First-principles data

1. Ga₃₂As₈P₂₃N [I222, #23]: r2SCANh cell volume 2611 Å³, number of atoms in the cell 128
2. barium copper cobalt nitride (Ba₂CuCoN₂) [P2/c, #13]: r2SCAN meta-GGA cell volume (Z = 4) 494.6 Å³, volume per atom 20.61 Å³
3. dinickel silicide [I4/mmm, #139]: DFT (PBEsol) cell volume (Z = 2) 72.47 Å³, volume per atom 12.08 Å³
4. intermetallic MgZrZn [P4/nmm, #129]: HISS+SOC cell volume 119.2 Å³, number of formula units Z 2, volume per atom 19.87 Å³
5. Li₃LuAt₆ [C2/m, #12]: r2SCAN+rVV10 cell volume (20 atoms) 702.4 Å³
6. NaNbO3 [R3m]: DFT-LDA cell volume (hexagonal axes) 186.1 Å³, number of formula units Z 3
7. praseodymium rhenium silicide (Pr₂Re₃Si₅) [P4/mnc, #128]: r2SCAN meta-GGA cell volume 699.2 Å³, number of atoms in the cell 40
8. Ag₂CuPSe₄ [I-4, #82]: r2SCAN meta-GGA cell volume 373.1 Å³, number of formula units Z 2
9. C4H7N3O2 [P21/c]: r2SCAN+rVV10 cell volume 531.2 Å³, number of atoms in the cell 64, volume per atom 8.300 Å³
10. hexagonal close-packed nickel: DFT-LDA cell volume 20.14 Å³, number of atoms in the cell 2
11. CuAu-ordered Ga₂AsSb: r2SCAN+SOC cell volume 102.9 Å³, number of atoms in the cell 4, volume per atom 25.72 Å³
12. Zr₂O₃S [P4/nmm, #129]: r2SCAN meta-GGA cell volume (12 atoms) 148.6 Å³
13. tantalum molybdenum nitride (TaMo₂N₃) [P-3m1, #164]: DFT (PBEsol) cell volume (Z = 2) 121.0 Å³
14. rubidium gold zinc antimonide (RbAuZnSb₂) [P4₂/mmc, #131]: r2SCAN+rVV10 cell volume (Z = 2) 281.4 Å³
15. intermetallic Sr₂Ca₃Ir₂ [C2/m, #12]: r2SCAN meta-GGA cell volume (Z = 2) 409.9 Å³, volume per atom 29.28 Å³
16. intermetallic PdPt₂Al₆ [P-3m1, #164]: r2SCAN meta-GGA cell volume (9 atoms) 154.3 Å³